Simulation summary

r2SCAN+U gives MnAl2AsO8 (Cmmm) (at 300 K) a lattice contribution to the thermal conductivity along a within one grain of size 100 nm of 15 W/m-K, a b-axis lattice thermal conductivity of a single 100 nm grain of 12 W/m-K and a phonon thermal conductivity in the c direction inside one 100 nm grain of 25 W/m-K. HSE gives I-42d AgAlS2(110) on I-42d AgGaS2(110), fit 3 (remark: this method missed its lab check) a valence band offset ΔEv (positive if lower in AgGaS2) of -0.30 eV and a conduction band offset ΔEc (positive if lower in AgGaS2) of 0.61 eV. Boltzmann equation in the hybrid HSE06 gives HgMgSi2As4 (#82) (temperature: 300, grain: 50) an orientationally averaged κph at room temperature from the BTE with HSE06 force constants of 4.46 W/m-K, a smallest principal value of the HSE06 BTE lattice thermal conductivity tensor at room temperature of 4.09 W/m-K, an anisotropy factor κ_lat(max)/κ_lat(min) at room temperature from the BTE with the HSE06 hybrid functional of 1.13, a phonon ⟨Γ/ω⟩ at room temperature (HSE06, BTE) of 1.18 %, a proportion of lattice thermal conductivity due to interband phonon tunnelling at room temperature (Boltzmann transport, HSE06) of 1.86 % and a HSE06 mean lattice thermal conductivity κ_lat at room temperature including boundary scattering in 50 nm grains of 1.8 W/m-K. r2SCAN+rVV10 predicts that Sn3Ag2Se4 (#12) has an energy above hull (E_hull) of 73 meV/atom, an E_coh of 3.36 eV/atom, a density ρ of 6.64 g/cm³ and a formation energy E_f calculated with spin–orbit coupling (SOC) of -0.289 eV/atom. r²SCAN gives pentacopper silicide (#189) a PDOS(EF) of copper 3d orbitals per eV per atom of Cu of 0.11 and a PDOS(EF) of silicon 3p orbitals per eV per atom of Si of 0.42. r2SCAN+rVV10 gives NSe2 (#1) a bulk/shear modulus ratio of 1.99, a speed of longitudinal sound waves of 1.74 km s⁻¹, a shear wave velocity of 0.95 km s⁻¹, a mean sound velocity vm of 1.06 km s⁻¹, a Debye temperature TD of 104 K and a glass limit of κ_lat of 0.22 W/m-K. r2SCAN + spin-orbit coupling gives holes in the valence band of AlInTe2 (#140) (remark: The undoped crystal's own electrons and holes change the coefficient by 10 μV/K or more up to 10¹⁹ per cm³ at 300 K, up to 10¹⁹ at 600 K and up to 10²⁰ at 900 K, and the second set's often at heavier doping and lower temperature too. Those values hang on the gap, and on giving electrons and holes the same relaxation time. r2SCAN usually makes a gap too narrow. HSE06 gives these bands a gap of 0.18 eV) a thermoelectric power at 600 K and a carrier density of 1e+18 cm⁻³ of 46 uV/K, a thermoelectric power at 600 K and a carrier density of 1e+19 cm⁻³ of 99 uV/K, a thermoelectric power at 600 K and a carrier density of 1e+20 cm⁻³ of 139 uV/K and a thermoelectric power at 600 K and a carrier density of 1e+21 cm⁻³ of 34 uV/K. r²SCAN predicts that Zn3La3Ge2 (#63) has a ΔHf of -0.66 eV/atom.